DFT results

crystal, symmetry, method, result
orthorhombic IrNbO₈Ru₂, Cmm2, DFT-LDA, volume of the conventional unit cell (24 atoms) 253.5 Å³; volume per atom 10.56 Å³
orthorhombic NiPr₃Sn₇, Amm2, r2SCAN meta-GGA, volume of the conventional unit cell 573.3 Å³; number of atoms in the cell 22
monoclinic Br₂CoF₂K₂, C2/m, r2SCAN meta-GGA, volume of the conventional unit cell 316.0 Å³; number of atoms in the cell 14; volume per atom 22.57 Å³
BaZnSi, P63/mmc, DFT (PBEsol), volume of the conventional unit cell (6 atoms) 155.3 Å³
orthorhombic Ge₂NbSc, Amm2, PET-OMat-S (machine-learned potential), volume of the conventional unit cell (Z = 2) 145.7 Å³
paraelectric H₂O₄PRb, I-42d, vdW-DF3-opt2, volume of the conventional unit cell 409.9 Å³; number of formula units Z 4
K2Ag, P63/mmc, r²SCAN+rVV10, volume of the conventional unit cell 303.1 Å³; number of formula units Z 2
monoclinic HfO₃Pb, C2/m, r²SCAN+rVV10, volume of the conventional unit cell 300.6 Å³; number of formula units Z 4; volume per atom 15.03 Å³